## ScTeCl [C2/m]
r2SCAN results
optical permittivity ε_opt: 6.01

## BiCdSe2I [C2/m]
r2SCAN results
optical permittivity ε_opt: 9.46

## AlVO4 [C2/m]
r2SCAN results
optical permittivity ε_opt: 4.75

## BaYCuSe3 [Cmcm]
r2SCAN results
optical permittivity ε_opt: 6.77

## NaBe4P3 [R-3m]
r2SCAN results
optical permittivity ε_opt: 7.60

## RbLuF4 [P4/mbm]
r2SCAN results
optical permittivity ε_opt: 2.04
min. optical phonon freq. (Γ point): -83 cm⁻¹
maximum phonon frequency ω_max at Γ (with NAC): 581 cm⁻¹

## NaRaCoH6 [F-43m]
r2SCAN results
optical permittivity ε_opt: 3.45
min. optical phonon freq. (Γ point): 96 cm⁻¹
maximum phonon frequency ω_max at Γ (with NAC): 1788 cm⁻¹

## Ba2NdSbO6 [R-3]
r2SCAN results
optical permittivity ε_opt: 4.02
min. optical phonon freq. (Γ point): 31 cm⁻¹
maximum phonon frequency ω_max at Γ (with NAC): 741 cm⁻¹
mean polar phonon frequency: 131 cm⁻¹